Simulation summary

According to DFT (r2SCAN), Ga7AlP8 in F-43m has a specific heat capacity at room temperature of 0.454 J/(g K).
According to DFT (r2SCAN), forsterite (Mg2SiO4) in Pnma has a specific heat capacity at room temperature of 0.846 J/(g K).